{"compound": "Mo4W2Nb", "space_group": "I4mm", "system": "(100) face, d_slab = 7.9 Å", "method": "r2SCAN", "mean distance to the nearest neighbour [Å]": 2.642, "distance between the film's outermost nuclei [Å]": 6.238, "shortest distance between two atoms [Å]": 2.547}
{"compound": "Hg3SSe2", "space_group": "Cmc21", "system": "(100) face, d_slab = 6.4 Å", "method": "r2SCAN", "mean distance to the nearest neighbour [Å]": 2.590, "distance between the film's outermost nuclei [Å]": 4.596, "shortest distance between two atoms [Å]": 2.580}
{"compound": "PtSrBa", "space_group": "I4mm", "system": "lattice fixed to that of BaSrCu", "method": "r2SCAN", "mean distance to the nearest neighbour [Å]": 3.261, "mean distance from the Pt site to its 8 nearest neighbours [Å]": 3.274}
{"compound": "Rh2Cr", "system": "(010) film, t_film ≈ 14 Å, surface ∥ parent {10-10}_hex, Ni replacing the outermost Rh", "method": "PBEsol", "mean distance to the nearest neighbour [Å]": 2.549, "height between the outermost atoms [Å]": 11.80, "distance from a replaced site to the nearest atom of the rest of the film [Å]": 2.484}